| crystal | symmetry | system | theory | remark | μ_spin(q = 0) [μ_B] |
|---|---|---|---|---|---|
| monoclinic ZrO2 | P21/c | Ca on Zr's site next to Ge on Zr's site | DFT-HSE06 | the host may rearrange around Ca_Zr–Ge_Zr(0) | 0 |